DFT results

When monoclinic V2MnS6 (space group C2/m) is calculated with HSE, the calculated minimum direct band gap is 0.15 eV.

When monoclinic Ca2Ge3O8 (space group C2/m) is calculated with HSE, the calculated minimum direct band gap is 5.38 eV and the calculated electronic band gap E_g with SOC included is 5.06 eV.

When monoclinic Y2TmCs3S6 (space group C2/m) is calculated with HSE (remark: 4f levels left out), the calculated minimum direct band gap is 3.39 eV.

We ran HSE on cubic IrZnRa2O6 (space group Fm-3m) and found that its calculated minimum direct band gap is 1.86 eV.

When triclinic CoZnP2O7 (space group P-1) is calculated with HSE, the calculated minimum direct band gap is 4.91 eV.

When tetragonal ordered SrTe0.8Se0.2 (space group I4/mmm) is calculated with r²SCAN+rVV10, the calculated minimum direct band gap is 2.14 eV and the calculated electronic band gap E_g with SOC included is 1.83 eV.

We ran HSE on triclinic C12H28N6NiO6 (space group P-1) and found that its calculated minimum direct band gap is 3.76 eV.

We ran HSE on MnIn2Zr2Se6 (space group C2/m) and found that its calculated minimum direct band gap is 0.62 eV.

We ran HSE on orthorhombic silicon diarsenide (space group Pnma) and found that its calculated minimum direct band gap is 1.87 eV and its calculated electronic band gap E_g with SOC included is 1.85 eV.

We ran HSE on Zn3Mn2O5 (space group Cmc21) and found that its calculated minimum direct band gap is 1.78 eV.

We ran HSE on orthorhombic potassium aluminate and found that its calculated minimum direct band gap is 5.87 eV and its calculated electronic band gap E_g with SOC included is 5.87 eV.

We ran HSE on Ba2MnZrS6 (space group P21/c) and found that its calculated minimum direct band gap is 0.13 eV.

When orthorhombic chromium(II) orthosilicate (space group Fddd) is calculated with HSE, the calculated minimum direct band gap is 4.16 eV.

When tetragonal Rb3SiH7 (space group P4/mbm) is calculated with HSE, the calculated minimum direct band gap is 4.17 eV and the calculated electronic band gap E_g with SOC included is 3.88 eV.

We ran HSE on trigonal TlYS2O8 (space group P-3m1) and found that its calculated minimum direct band gap is 6.65 eV, its calculated electronic band gap E_g with SOC included is 6.35 eV and its calculated lowest direct energy gap with spin–orbit effects is 6.35 eV.

When SO2 (space group Aea2) is calculated with HSE, the calculated minimum direct band gap is 4.87 eV.

When CaGdCuSe2S (space group Cmcm) is calculated with HSE, the calculated minimum direct band gap is 2.24 eV.

When tetragonal BeCd4Se5 (space group I-4) is calculated with r²SCAN+rVV10, the calculated minimum direct band gap is 1.48 eV.

We ran HSE on orthorhombic Ca3SbP (space group Pnma) and found that its calculated minimum direct band gap is 1.74 eV, its calculated electronic band gap E_g with SOC included is 1.66 eV and its calculated lowest direct energy gap with spin–orbit effects is 1.66 eV.

When AgCuAl2S4 (space group I-42m) is calculated with HSE, the calculated minimum direct band gap is 2.60 eV, the density is 3.68 g/cc and the formation energy with respect to competing phases is 38 meV per atom.

We ran HSE on triclinic Gd10C4Cl17 (space group P-1) and found that its calculated minimum direct band gap is 1.40 eV.

We ran HSE on monoclinic ThBaRb2O4 (space group P2/m) and found that its calculated minimum direct band gap is 4.08 eV, its calculated electronic band gap E_g with SOC included is 3.95 eV and its calculated lowest direct energy gap with spin–orbit effects is 3.95 eV.

We ran r²SCAN+rVV10 on triclinic C8H8Cl2N4Pd (space group P-1) and found that its calculated minimum direct band gap is 2.43 eV.

We ran HSE06+D3 on orthorhombic Nb2CuHSe2S2 (space group Pmma) and found that its calculated minimum direct band gap is 1.50 eV, its calculated electronic band gap E_g with SOC included is 0.75 eV, its density is 6.21 g/cc and its formation energy with respect to competing phases is 46 meV per atom.

We ran HSE on Ag4PuF10 (space group I4/m) and found that its calculated minimum direct band gap is 0.43 eV.

We ran AM05 on beta-cadmium tellurite (space group Pnma) and found that its calculated minimum direct band gap is 2.75 eV.

When CsAcGeO4 (space group P21/m) is calculated with HSE, the calculated minimum direct band gap is 5.27 eV, the calculated electronic band gap E_g with SOC included is 5.26 eV and the calculated lowest direct energy gap with spin–orbit effects is 5.26 eV.

When tetragonal LiRbTeO4 (space group I-4) is calculated with HSE, the calculated minimum direct band gap is 4.96 eV, the calculated electronic band gap E_g with SOC included is 4.95 eV and the calculated lowest direct energy gap with spin–orbit effects is 4.95 eV.

When cubic SnNa8P4 (space group Fd-3m) is calculated with HSE, the calculated minimum direct band gap is 1.36 eV, the calculated electronic band gap E_g with SOC included is 1.32 eV and the calculated lowest direct energy gap with spin–orbit effects is 1.34 eV.

When monoclinic BaGe2F6 (space group C2/c) is calculated with HSE, the calculated minimum direct band gap is 5.36 eV and the calculated electronic band gap E_g with SOC included is 5.36 eV.

We ran SCAN on monoclinic lithium azide (space group C2/m) and found that its calculated minimum direct band gap is 4.66 eV.

We ran HSE on tetragonal MgBa2H2Se2 (space group I4/mmm) and found that its calculated minimum direct band gap is 3.22 eV, its calculated electronic band gap E_g with SOC included is 2.98 eV, its density is 4.62 g/cc and its formation energy with respect to competing phases is 58 meV per atom.